* gallium vanadate (GaVO4) in Cmcm, no. 63, Cl atom occupying an O lattice site (Cl_{O}), 8f site at (0, 0.24, 0.03), most favorable growth conditions for the defect: r²SCAN with HSE06 band edges (remark: further charges may be stable) formation energy ΔEf with the Fermi level at the center of the bandgap 1.78 eV
* LaNiRhSbAs in P4/nmm, no. 129: r2SCAN real part of the dielectric function at 633 nm 2.5, imaginary part of the dielectric function at 633 nm 19
* BaNiSn3 in I4mm, no. 107: r2SCAN bare Drude plasma energy 4.17 eV, smallest principal Drude plasma energy ħω_p 3.59 eV, lowest plasmon energy 11.81 eV, plasmonic quality factor −ε1/ε2 at 633 nm 0.14, opaque-surface solar absorptance α_sol 41 %, daylight transmittance of a 10 nm film 22 %
* MgCu7 in Fm-3m, no. 225: r2SCAN rigidity modulus 46.6 GPa, Young's modulus 125 GPa, Poisson coefficient 0.34, ρ 8.03 g/cm^3, B 135 GPa, universal anisotropy factor AU 2.7
* Pd2Cu3Hg2 in Cmmm, no. 65: r2SCAN formation enthalpy -0.1 eV atom⁻¹
* potassium sodium niobate (KNaNb2O6) in P4mm, no. 99, periodic 1/1 multilayer: r²SCAN+rVV10 median optical excitation energy 6.035 eV
* RuMoCN in Amm2, no. 38: AM05+SOC DOS within ~0.2 eV of EF 0.468 states/eV per atom
* ZrGeF6 in P2/c, holes: HSE06 with spin–orbit coupling thermopower S with 1e+18 carriers/cm³ at 300 K 628 μV/K, thermopower S with 1e+19 carriers/cm³ at 300 K 431 μV/K, thermopower S with 1e+20 carriers/cm³ at 300 K 245 μV/K, thermopower S with 1e+21 carriers/cm³ at 300 K 108 μV/K
* Ti5WC6 in C2/m, no. 12: r2SCAN DOS at EF with SOC 0.29 per eV per atom, cohesive energy including spin-orbit coupling 7.24 eV atom⁻¹
* ZrN on ZnSe(001): r²SCAN with HSE06 band edges (remark: this method failed a lab check: a barrier's change between two contacts on one III–V crystal; this method failed a lab check: a barrier's change between two nitrides or other such compounds on Si or Ge) n-type barrier height 0.690 eV, p-type barrier height 1.60 eV
* Cu2ZnSiTe2S2 in Fmm2, no. 42: r2SCAN mean optical dielectric constant 8.79
* YRh2Ga3 in Cmcm, no. 63: r2SCAN main component Vzz of the EFG tensor at Y -5.97 ×10²¹ V/m², ηQ(Y) 0.16, main component Vzz of the EFG tensor at Rh -4.50 ×10²¹ V/m², ηQ(Rh) 0.81
* Hg3Te2Cl2 in I213, no. 199: GW (G₀W₀@r²SCAN) computed band gap Eg 3.1 eV; vs measured: band gap 3.0 eV
* YSb3Te6 in P21/m, no. 11: GW (G₀W₀@HSE06) computed band gap Eg 0.9 eV
* LaCuO3 in Ama2, no. 40: r2SCAN (remark: signs depend on the cell's orientation) electrooptic constant r51 8.00 pm/V, electrooptic constant r33 5.19 pm/V, electrooptic constant r13 3.58 pm/V, electrooptic constant r42 2.17 pm/V, electrooptic constant r23 0.93 pm/V
* FeP4O12 in P-1, no. 2: r²SCAN+U formation energy relative to the convex hull 87 meV per atom, ρ 2.64 g/cm^3